According to r2SCAN+SOC, beta-LiZnPO4·H2O has a valence-band spin splitting Δ_v of 2 meV and a conduction-electron spin splitting of 0.00 meV. At the r2SCAN+SOC level, K2CdGeBr6 (R3) shows a valence-band spin splitting Δ_v of 0.00 meV and a conduction-electron spin splitting of 0.00 meV. According to r2SCAN+SOC, InSb2S4Cl (C2/m) has a valence-band spin splitting Δ_v of 0.00 meV, a VB spin-splitting coefficient α of 0.00 eV Å, a conduction-electron spin splitting of 0.00 meV and a conduction-band spin-splitting constant α of 0.00 eV Å. According to r2SCAN+SOC, Na3TiCl7 (Cm) has a valence-band spin splitting Δ_v of 0.00 meV and a conduction-electron spin splitting of 0.00 meV. According to r2SCAN+SOC, Li5NbO5 (C2/c) has a valence-band spin splitting Δ_v of 0.00 meV, a VB spin-splitting coefficient α of 0.00 eV Å, a conduction-electron spin splitting of 0.00 meV and a conduction-band spin-splitting constant α of 0.00 eV Å. According to r2SCAN+SOC, Na2SrV4O12 (P4/nbm) has a valence-band spin splitting Δ_v of 0.00 meV, a VB spin-splitting coefficient α of 0.00 eV Å, a conduction-electron spin splitting of 0.00 meV and a conduction-band spin-splitting constant α of 0.00 eV Å. According to r2SCAN+SOC, Fr5BrF4 (C2/m) has a valence-band spin splitting Δ_v of 0.00 meV, a VB spin-splitting coefficient α of 0.00 eV Å, a conduction-electron spin splitting of 0.00 meV and a conduction-band spin-splitting constant α of 0.00 eV Å. According to r2SCAN+SOC, C3H8NO6PZn (P2_1/c) has a valence-band spin splitting Δ_v of 0.00 meV, a VB spin-splitting coefficient α of 0.00 eV Å, a conduction-electron spin splitting of 0.00 meV and a conduction-band spin-splitting constant α of 0.00 eV Å. According to r2SCAN+SOC, BaLa2F8 (C2/m) has a valence-band spin splitting Δ_v of 0.00 meV, a VB spin-splitting coefficient α of 0.00 eV Å, a conduction-electron spin splitting of 0.00 meV and a conduction-band spin-splitting constant α of 0.00 eV Å. According to r2SCAN+SOC, dibenzotetrathiafulvalene (C14H8S4) (Cc) has a valence-band spin splitting Δ_v of 1 meV and a conduction-electron spin splitting of 2 meV. At the r2SCAN+SOC level, Ag3TaS4 (Pmn2_1) shows a valence-band spin splitting Δ_v of 0.00 meV, a VB spin-splitting coefficient α of 0.12 eV Å, a conduction-electron spin splitting of 8 meV and a conduction-band spin-splitting constant α of 0.17 eV Å. At the r2SCAN+SOC level, K2TeClF5 (P21/c) shows a valence-band spin splitting Δ_v of 0.00 meV, a VB spin-splitting coefficient α of 0.00 eV Å, a conduction-electron spin splitting of 0.00 meV and a conduction-band spin-splitting constant α of 0.00 eV Å. At the r2SCAN+SOC level, WO(P2O7) (Pnma) shows a valence-band spin splitting Δ_v of 0.00 meV, a VB spin-splitting coefficient α of 0.00 eV Å, a conduction-electron spin splitting of 0.00 meV and a conduction-band spin-splitting constant α of 0.00 eV Å. At the r2SCAN+SOC level, La3AuGeS7 (P63) shows a valence-band spin splitting Δ_v of 10 meV, a VB spin-splitting coefficient α of 0.06 eV Å and a conduction-electron spin splitting of 0.00 meV. According to r2SCAN+SOC, SrB2S4 (R-3) has a valence-band spin splitting Δ_v of 0.00 meV, a VB spin-splitting coefficient α of 0.00 eV Å, a conduction-electron spin splitting of 0.00 meV and a conduction-band spin-splitting constant α of 0.00 eV Å.